According to revPBE, Dy2O3 (space group Ia-3) has a unit cell volume of 1238 Å³ and a number of atoms in the cell of 80. According to DFT-r2SCAN, Pb2NbO2(SeO3)2Cl (space group P21) has a unit cell volume (Z = 2) of 469.6 Å³. At the SevenNet-0+D3(BJ) (machine-learned potential) level, In2AlGaP3As (space group Pmm2) shows a unit-cell volume (8 atoms) of 186.4 Å³. According to r2SCAN+rVV10, Ra6Pt2TlBi (space group Pmn21) has a unit-cell volume (20 atoms) of 849.6 Å³. According to DFT-r2SCAN, InAlGa2P2Sb2 (space group P1) has a volume of the unit cell of 204.8 Å³ and a number of atoms in the cell of 8. According to DFT-PBE, In2GaAlN4 (space group P3m1) has a unit-cell volume of 108.8 Å³, a number of formula units Z of 1 and a volume per atom of 13.60 Å³. According to PET-OMat-S (machine-learned potential), SnGe2C (space group R3m) has a cell volume (hexagonal axes) of 239.5 Å³, a number of atoms in the cell of 12 and a volume per atom of 19.96 Å³. At the r2SCAN+rVV10 level, Cs3Zn4Sb5O18 (space group P321) shows a cell volume V of 520.2 Å³ and a number of atoms in the cell of 30. At the DFT-PBEsol level, Li2BaTe2 (space group P-3m1) shows a volume of the unit cell of 151.3 Å³ and a number of formula units Z of 1. At the DFT-r2SCAN level, Y2Ga2Sb (space group R-3m) shows a unit cell volume (hexagonal axes) of 366.0 Å³ and a number of formula units Z of 3. According to DFT-HSE06, Zr2VAl3 (space group R-3m) has a volume of the conventional unit cell (hexagonal axes, 18 atoms) of 321.1 Å³ and a volume per atom of 17.84 Å³. At the DFT (LDA) level, RbIn2 (space group Imma) shows a unit-cell volume of 373.9 Å³ and a number of atoms in the cell of 12. According to PET-MAD-S 1.6 (machine-learned potential), Cs3HF2 (space group P-3m1) has a unit-cell volume of 171.3 Å³ and a number of formula units Z of 1. According to DFT-PBEsol, KPtS6I (space group P-31m) has a unit-cell volume of 491.9 Å³ and a number of atoms in the cell of 18. According to DFT-PBE, Ga5NP4 (space group R3m) has a volume of the conventional unit cell (hexagonal axes, Z = 3) of 570.9 Å³ and a volume per atom of 19.03 Å³. According to PBE+D2, antifluorite Rb2Se has a unit cell volume of 508.5 Å³ and a number of formula units Z of 4. At the rev-vdW-DF2 level, AuInSTe (space group I212121) shows a unit cell volume of 463.5 Å³, a number of atoms in the cell of 16 and a volume per atom of 28.97 Å³. According to r2SCAN+rVV10, KGaSi (space group P63/mmc) has a volume of the conventional unit cell of 159.4 Å³ and a number of atoms in the cell of 6. At the DFT-PBEsol level, Cs4Na4PoTe3 (space group I4mm) shows a volume of the unit cell of 952.6 Å³ and a number of atoms in the cell of 24. According to DFT-r2SCAN, Y6ZnGe2S14 (space group P3) has a unit cell volume of 486.7 Å³ and a number of atoms in the cell of 23. According to PET-MAD-S 1.6 (machine-learned potential), Mg6Y6Rh2Ag2ZnAu (space group P-6) has a cell volume V of 405.2 Å³ and a number of atoms in the cell of 18. At the SevenNet-l3i5 (machine-learned potential) level, Ga2CO (space group P3m1) shows a cell volume (Z = 1) of 51.28 Å³. According to SevenNet-0 (machine-learned potential), BaPbSc4O8 (space group F-43m) has a volume of the unit cell (Z = 4) of 847.9 Å³. According to PBE+D3(BJ), BiSb3Te6 (space group R3m) has a cell volume V (hexagonal axes, 30 atoms) of 960.0 Å³.